First-principles data

Within r2SCAN, Hf1 Rh5 [Cmmm] (at p = 4 GPa) is found to have a DOS within ~0.2 eV of EF of 1.040 states/eV per atom.
Mo2RhPt [Pmmm] was studied in r2SCAN, where its DOS within ~0.2 eV of EF equals 0.685 states/eV per atom, its mean magnitude of the group velocity on the Fermi surface equals 4.524 10⁵ m/s, its Drude plasma energy ħω_p averaged over directions equals 6.163 eV and its ⟨ρλ⟩ (orientational average) equals 8.332 10⁻¹⁶ Ω m².
Within N12-SX, Al1 C2 In1 Mo4 [P-6m2] is found to have a DOS within ~0.2 eV of EF of 0.422 states/eV per atom.
Au1 Cu1 Pt4 [P4/mmm] was studied in rev-vdW-DF2, where its DOS within ~0.2 eV of EF equals 1.241 states/eV per atom.
The (001) surface of Nb5C2 [C2/c] (13.6 Å film) was studied in r2SCAN+SOC, where its DOS within ~0.2 eV of EF equals 0.536 states/eV per atom.
BaCa2Cu2Ga2 [R-3m] was studied in PBEsol, where its DOS within ~0.2 eV of EF equals 0.768 states/eV per atom.
Within HSEsol, Al1 La1 Ni1 [C2/m] is found to have a DOS within ~0.2 eV of EF of 0.367 states/eV per atom.
Within HSE06, C4 Nb3 Ti1 [Pm-3m] is found to have a DOS within ~0.2 eV of EF of 0.289 states/eV per atom.
Within HSE06, Sr2Cu3O5 [Cmmm] (+2% biaxial strain in the (010) plane, other dimensions held) is found to have a DOS within ~0.2 eV of EF of 0.260 states/eV per atom, a ΔE vs. the undeformed cell of 7.149 meV per atom and an average in-plane stress (tensile positive) of 4.086 GPa.
Mo1 Si1 Ti1 [P4/nmm] was studied in PBEsol, where its DOS within ~0.2 eV of EF equals 0.667 states/eV per atom.
Mn1 W3 [Cmmm] was studied in r2SCAN, where its DOS within ~0.2 eV of EF equals 0.618 states/eV per atom, its mean magnitude of the group velocity on the Fermi surface equals 4.798 10⁵ m/s, its spin polarisation of the electronic states near the Fermi level equals -4.15 % and its largest single-site spin moment (m_max) equals 2.894 Bohr magnetons.
Within PBEsol, Al4 Hf2 Zr1 [I4/mmm] is found to have a DOS within ~0.2 eV of EF of 0.587 states/eV per atom.
A (001) slab of N5 Nb3 Ti2 [C2/m] (14.5 Å thick film) was studied in r2SCAN+D3(BJ)-ATM, where its DOS within ~0.2 eV of EF equals 0.368 states/eV per atom.
MoZr2Se3Te3 [Cm] was studied in PBEsol+SOC (remark: not the ground state), where its DOS within ~0.2 eV of EF equals 0.601 states/eV per atom, its largest single-site spin moment (m_max) equals 1.194 Bohr magnetons and its max. abs. orbital moment on a single atom equals 0.022 Bohr magnetons.
Ca2 Ir1 La1 [Cmcm] was studied in r2SCAN+SOC, where its DOS within ~0.2 eV of EF equals 0.573 states/eV per atom.
Within WC, Al1 Ge1 Sc1 [Cmcm] is found to have a DOS within ~0.2 eV of EF of 0.316 states/eV per atom.
Within r2SCAN, Hf1 Nb1 Sb1 Zr1 [I4/mmm] is found to have a DOS within ~0.2 eV of EF of 0.563 states/eV per atom.
alpha-ThSi2-type lanthanum digermanide [I4_1/amd] (+1.5% [001] uniaxial strain) was studied in HSE06 (remark: doubtful), where its DOS within ~0.2 eV of EF equals 0.280 states/eV per atom.
Within LDA, Mn1 V3 [P4/mmm] is found to have a DOS within ~0.2 eV of EF of 0.741 states/eV per atom and a mean magnitude of the group velocity on the Fermi surface of 4.911 10⁵ m/s.
Within HSE06, TaPt3Zn2 [P4/mmm] (on the lattice of VPt3Zn2) is found to have a DOS within ~0.2 eV of EF of 0.259 states/eV per atom.